Calculated properties

Task: estimate the MACE-MPA-0+D3(BJ) (machine-learned potential) result for InAl2BN4 (Amm2).
Answer: volume of the conventional unit cell (32 atoms) 446.3 Å³

Q: What does SevenNet-l3i5 (machine-learned potential) give for Ta3Nb4 (I4/mmm)?
A: The volume of the conventional unit cell is 256.3 Å³ and the number of atoms in the cell is 14.